K2HfH6 in P-62m by PBEsol -> electron effective mass 1.28 m₀
CuEuSeF in P4/nmm, tetragonal by r2SCAN -> compression modulus 69 GPa